r²SCAN gives a-Mg₀.₇La₀.₃O₁.₁₅ on top of 4H-SiC (remark: a learned potential made the glass) a density ρ of the insulating film of 4.277 g/cc and an insulator's high-frequency relative permittivity ε∞ of 3.380. r²SCAN+rVV10 predicts that BaSr₂In₂Sb₄ (C2/m) (remark: metallic, and in good metals electrons carry most of the heat) has a Pugh's ratio B/G of 1.98, a longitudinal elastic wave velocity (vl) of 3.28 km/s, a transverse acoustic velocity of 1.80 km/s, an average sound velocity of 2.01 km/s, a Debye temperature of 184 K and a minimum phonon thermal conductivity of 0.36 W/m·K. r²SCAN and PBEsol+U gives CuInCr4S8 (F-43m) a highest longitudinal-optic (LO) polar mode frequency of 391 1/cm. r²SCAN predicts that BaZnCdGa₂ (Imm2) has a density of states within about 0.2 eV of the Fermi energy of 0.388 states/eV per atom, a G_VRH of 30.55 GPa, an aggregate Young's modulus Y (VRH) of 75.94 GPa, a polycrystalline Poisson's ratio ν (Hill average) of 0.243, a longitudinal acoustic velocity (polycrystalline average) of 3.746 km/s and an isotropic aggregate VS of 2.183 km/s. r²SCAN0 predicts that NaYTe₄O₁₀ (P4₂/nbc) has a heat of formation of -1.7 eV per atom. r²SCAN+U predicts that Na₃Li₃Cr₂F₁₂ garnet has a magnetic moment of 0.3 μB per atom. a dielectric-dependent hybrid+SOC predicts that K0.5Ag0.5NbO3/Ca0.5Pb0.5ZrO3 on K0.5Ag0.5NbO3(001) has an Ev(K₀.₅Ag₀.₅NbO₃) - Ev(Ca₀.₅Pb₀.₅ZrO₃) of -0.732 eV, a calculated energy gap of K₀.₅Ag₀.₅NbO₃ of 2.731 eV and a calculated energy gap of Ca₀.₅Pb₀.₅ZrO₃ of 4.289 eV. r²SCAN+SOC gives conduction-band electrons in Nb₃Sb₂Te₅ (I4̄3m) (remark: The undoped crystal's own electrons and holes change the coefficient by 10 μV/K or more up to 10¹⁹ per cm³ at 900 K, and the second set's often at heavier doping and lower temperature too. Those values hang on the gap, and on giving electrons and holes the same relaxation time. r2SCAN usually makes a gap too narrow. HSE06 gives these bands a gap of 1.17 eV) a largest ratio of power factor to scattering time at 300 K of 14 ×10¹⁰ W/(m K² s), a largest ratio of power factor to scattering time at 600 K of 18 ×10¹⁰ W/(m K² s) and a largest ratio of power factor to scattering time at 900 K of 19 ×10¹⁰ W/(m K² s). r²SCAN gives Na2NbF6 (P-31m) a shear modulus μ of 24 GPa and a Young modulus of 63 GPa. PET-OMat-S (machine-learned potential) gives Pd₂CoAu (P4/mmm) a C44 of 68.97 GPa, a polycrystalline Poisson's ratio ν (Hill average) of 0.348, a longitudinal acoustic velocity (polycrystalline average) of 4.180 km/s, an isotropic aggregate VS of 2.018 km/s and a Debye characteristic temperature from elastic data of 274.1 K. r²SCAN gives the (110) surface of CaRu₂Al₁₀ (Cmcm) (a half layer of Al termination above 2 Al) a workfunction of 3.9 eV. HSE gives SrBi₂O₆ (P3̄1m) a bulk modulus K at the HSE06 level of 83.9 GPa, an elastic shear modulus μ at the HSE06 level of 39 GPa and a Young's modulus calculated with HSE06 of 101 GPa.